First-principles data

Cd3BeS3Se (P4/mmm) was studied in DFT (PBEsol), where its R at 589 nm equals 32.48 %, its refractive index at a wavelength of 589 nm equals 3.648, its k (589 nm) equals 0.096, its refractive index at a wavelength of 193 nm equals 1.237 and its k (193 nm) equals 2.047.
Zn5In2Te8 (I-4m2) was studied in HSE06 hybrid DFT, where its theoretical smallest valence-to-conduction band separation at the same k-point equals 1.48 eV, its bandgap calculated with spin–orbit coupling (SOC) equals 1.22 eV and its theoretical minimum vertical band gap in the presence of SOC equals 1.22 eV.
Within r2SCAN+rVV10 shifted to the HSE06 gap, Na2TlTbCl6 (R3) (remark: 4f levels left out) is found to have an absorption threshold for vertical transitions at α = 1 μm⁻¹ of 5.48 eV, a theoretical offset of the absorption onset above the band gap of 0.00 eV, an absorption threshold for vertical transitions at α = 10 μm⁻¹ of 5.64 eV, a linear absorption coefficient (direct transitions, 589 nm) of 0.00 per μm and an ideal solar cell efficiency for a 0.5 μm thick absorber with direct absorption only of 0.0 %.
tetragonal ZrOS was studied in r2SCAN meta-GGA, where its max. principal κ_L (300 K, BTE, r2SCAN) equals 19.01 W/mK.
Hf2CoZn (P4/mmm) was studied in r2SCAN meta-GGA, where its volume scaling exponent of the magnetic moment equals 1.01 and its bulk modulus equals 134 GPa.
A Sn atom occupying an In lattice site (Sn(In)) in BiInTeS2 (P21/m) (at the chemical potential limit most favorable to the defect) was studied in r2SCAN+rVV10 with HSE06 band edges, where its formation energy (charge +1, Fermi level at VBM) equals -0.79 eV.
Within r2SCAN meta-GGA, TiMnSi2 (Pbam) is found to have a formation energy from the elements of -0.58 eV atom⁻¹.
SrCa8Pd6 (R-3) was studied in r2SCAN meta-GGA, where its formation energy from the elements equals -0.55 eV atom⁻¹.